DFT results

According to r²SCAN, Ca3Mg4Y2 (#164) has a C_abs/V of a small sphere in water (400–700 nm) of 32 μm²/μm³ and a C_abs/V of a small sphere in water (700–1350 nm) of 7.5 μm²/μm³.
According to r²SCAN, Au6GaIn2 (#164) has a C_abs/V of a small sphere in water (400–700 nm) of 18 μm²/μm³ and a C_abs/V of a small sphere in water (700–1350 nm) of 5.7 μm²/μm³.
At the r²SCAN level, Nb7Ti (#139) shows a C_abs/V of a small sphere in water (400–700 nm) of 14 μm²/μm³ and a C_abs/V of a small sphere in water (700–1350 nm) of 3.9 μm²/μm³.
According to r²SCAN, Pd3Zn (#139) has a C_abs/V of a small sphere in water (400–700 nm) of 17 μm²/μm³ and a C_abs/V of a small sphere in water (700–1350 nm) of 3.5 μm²/μm³.
According to r²SCAN, Sr3Mg2Al4 (C2/m) has a C_abs/V of a small sphere in water (400–700 nm) of 20 μm²/μm³ and a C_abs/V of a small sphere in water (700–1350 nm) of 6.5 μm²/μm³.
At the r²SCAN+U level, CoIrO8Sc2 (#65) shows a C_abs/V of a small sphere in water (400–700 nm) of 25 μm²/μm³ and a C_abs/V of a small sphere in water (700–1350 nm) of 6.3 μm²/μm³.
At the r²SCAN level, MoZr3 (#123) shows a C_abs/V of a small sphere in water (400–700 nm) of 14 μm²/μm³ and a C_abs/V of a small sphere in water (700–1350 nm) of 5.0 μm²/μm³.
At the r²SCAN level, GeSi5W10 (#97) shows a C_abs/V of a small sphere in water (400–700 nm) of 11 μm²/μm³ and a C_abs/V of a small sphere in water (700–1350 nm) of 3.8 μm²/μm³.
According to r²SCAN, CoRuZr2 (#123) has a C_abs/V of a small sphere in water (400–700 nm) of 10 μm²/μm³ and a C_abs/V of a small sphere in water (700–1350 nm) of 5.5 μm²/μm³.
According to r²SCAN, (O2)Zn2F5 (Cmmm) has a C_abs/V of a small sphere in water (400–700 nm) of 10 μm²/μm³ and a C_abs/V of a small sphere in water (700–1350 nm) of 7.6 μm²/μm³.
According to r²SCAN, Rh4Y3 (#148) has a C_abs/V of a small sphere in water (400–700 nm) of 16 μm²/μm³ and a C_abs/V of a small sphere in water (700–1350 nm) of 5.2 μm²/μm³.
At the r²SCAN level, Al4LaSc (#166) shows a C_abs/V of a small sphere in water (400–700 nm) of 12 μm²/μm³ and a C_abs/V of a small sphere in water (700–1350 nm) of 3.8 μm²/μm³.
According to r²SCAN, NiRuSi2 (P21) has a C_abs/V of a small sphere in water (400–700 nm) of 8.6 μm²/μm³ and a C_abs/V of a small sphere in water (700–1350 nm) of 3.9 μm²/μm³.
According to r²SCAN, CrMgRu2 (#123) has a C_abs/V of a small sphere in water (400–700 nm) of 8.1 μm²/μm³ and a C_abs/V of a small sphere in water (700–1350 nm) of 3.0 μm²/μm³.
According to r²SCAN, orthorhombic MoPRu has a C_abs/V of a small sphere in water (400–700 nm) of 9.3 μm²/μm³ and a C_abs/V of a small sphere in water (700–1350 nm) of 2.8 μm²/μm³.
At the r²SCAN level, In2IrSr (#63) shows a C_abs/V of a small sphere in water (400–700 nm) of 20 μm²/μm³ and a C_abs/V of a small sphere in water (700–1350 nm) of 6.5 μm²/μm³.
At the r²SCAN level, Ga3Pt12Sn (#123) shows a C_abs/V of a small sphere in water (400–700 nm) of 9.2 μm²/μm³ and a C_abs/V of a small sphere in water (700–1350 nm) of 2.3 μm²/μm³.
According to r²SCAN+U, Mn2NbO8Zr (#65) has a C_abs/V of a small sphere in water (400–700 nm) of 5.6 μm²/μm³ and a C_abs/V of a small sphere in water (700–1350 nm) of 9.6 μm²/μm³.
According to r²SCAN, AsGaN2Zr4 (#187) has a C_abs/V of a small sphere in water (400–700 nm) of 14 μm²/μm³ and a C_abs/V of a small sphere in water (700–1350 nm) of 5.2 μm²/μm³.
At the r²SCAN level, La2Pd4SbSn3 (#115) shows a C_abs/V of a small sphere in water (400–700 nm) of 22 μm²/μm³ and a C_abs/V of a small sphere in water (700–1350 nm) of 7.4 μm²/μm³.
At the r²SCAN level, InRuSc (#63) shows a C_abs/V of a small sphere in water (400–700 nm) of 12 μm²/μm³ and a C_abs/V of a small sphere in water (700–1350 nm) of 4.3 μm²/μm³.
According to r²SCAN, Ca2Ir2P (#15) has a C_abs/V of a small sphere in water (400–700 nm) of 14 μm²/μm³ and a C_abs/V of a small sphere in water (700–1350 nm) of 6.5 μm²/μm³.
According to r²SCAN, Y6Ge2SbS3 (C2/m) has a C_abs/V of a small sphere in water (400–700 nm) of 15 μm²/μm³ and a C_abs/V of a small sphere in water (700–1350 nm) of 6.4 μm²/μm³.
According to r²SCAN, Au2La3Zn3 (#63) has a C_abs/V of a small sphere in water (400–700 nm) of 28 μm²/μm³ and a C_abs/V of a small sphere in water (700–1350 nm) of 4.6 μm²/μm³.
According to r²SCAN, GeInSr (#194) has a C_abs/V of a small sphere in water (400–700 nm) of 15 μm²/μm³ and a C_abs/V of a small sphere in water (700–1350 nm) of 4.0 μm²/μm³.
At the r²SCAN level, Ni5Al3 (Cmmm) shows a C_abs/V of a small sphere in water (400–700 nm) of 22 μm²/μm³ and a C_abs/V of a small sphere in water (700–1350 nm) of 4.3 μm²/μm³.
At the r²SCAN level, BBiHf2 (#166) shows a C_abs/V of a small sphere in water (400–700 nm) of 15 μm²/μm³ and a C_abs/V of a small sphere in water (700–1350 nm) of 4.3 μm²/μm³.
At the r²SCAN level, HfMoTa (#107) shows a C_abs/V of a small sphere in water (400–700 nm) of 11 μm²/μm³ and a C_abs/V of a small sphere in water (700–1350 nm) of 6.4 μm²/μm³.
According to r²SCAN, AlFeLiMo (#216) has a C_abs/V of a small sphere in water (400–700 nm) of 11 μm²/μm³ and a C_abs/V of a small sphere in water (700–1350 nm) of 1.7 μm²/μm³.
According to r²SCAN, AlSnTi6 (#187) has a C_abs/V of a small sphere in water (400–700 nm) of 15 μm²/μm³ and a C_abs/V of a small sphere in water (700–1350 nm) of 5.2 μm²/μm³.
At the r²SCAN level, Mg2SSb (#166) shows a C_abs/V of a small sphere in water (400–700 nm) of 30 μm²/μm³ and a C_abs/V of a small sphere in water (700–1350 nm) of 6.3 μm²/μm³.
According to r²SCAN, La2Pt6Si (#12) has a C_abs/V of a small sphere in water (400–700 nm) of 15 μm²/μm³ and a C_abs/V of a small sphere in water (700–1350 nm) of 3.8 μm²/μm³.